First-principles data

[rev-vdW-DF2] GeS2 (I-42d), +1.2% biaxial strain in the (110) plane (remark: doubtful: it relaxed to a cell whose proportions differ from the given one's by over 8%): lowest zone-center optical phonon frequency (negative if imaginary) = 92.37 cm⁻¹
[r²SCAN] α-V2Zn2O7: specific heat c at T = 300 K = 0.593 kJ/(kg K)
[r²SCAN] Bi2O2Se(101) slab (I4/mmm): VBM depth below vacuum = 4.7 eV; vs experiment: Bi2O2Se (I4/mmm): surface ionisation energy = 5.1 eV (n-type, valence band level)
[r²SCAN] Y2La (P-3m1): magnetic moment per atom = 0.0 μ_B/atom
[r²SCAN] RuMnVSi (F-43m): rigidity modulus = 144 GPa, elastic modulus = 368 GPa, negative ratio of transverse to axial strain = 0.28, theoretical density = 8.16 g/cm^3, modulus of hydrostatic compression = 279 GPa, universal anisotropy = 0.03
[r²SCAN+rVV10] YCa2N2 (R-3m): energy barrier for interlayer sliding = 0.90 meV/Å², sliding energy barrier (higher value if there are two interlayer gaps) = 0.90 meV/Å²
[r²SCAN with HSE06 band edges] Zn3MgO4 (Cm), V_Zn defect, site 2a at 0.5 0 0.49 (remark: further charges may be stable): number of unpaired electrons in the +2 charge state = 2, number of unpaired electrons in the -1 charge state = 1, number of unpaired electrons in the -2 charge state = 0.00
[r²SCAN] alpha-quartz SiO2 (P3221), vacancy of O next to a vacancy of O: (−/0) thermodynamic transition level above the valence band edge = 6.37 eV